Calculated properties

At the DFT-r2SCAN level, calcium lanthanum cobalt nitride (CaLaCo2N2) [P-4m2] shows a magnetic moment per formula unit of 0.00 μB.

At the DFT-PBE level, iron zirconium oxide (FeZrO3) [R3c] shows a magnetic moment per formula unit of 0.00 μB.